Simulation summary

crystal; space group; method; area-weighted surface energy of the Wulff shape (MLIP-relaxed slabs, no DFT relaxation) [J/m2]; area fraction of the dominant facet family in the Wulff shape (MLIP-relaxed slabs, no DFT relaxation) [%]; equilibrium crystal shape (ECS) flatness (slabs relaxed by ML potential, not DFT); elongation of the Wulff construction from slabs optimized with a machine learning interatomic potential but not with DFT; sphericity Ψ of the Wulff construction from slabs optimized with a machine-learned interatomic potential and not with DFT
Ta3SbSe6; P6322; a learned potential, on slabs that it relaxed and DFT didn't; 0.43; 67; 4.12; 1; 0.67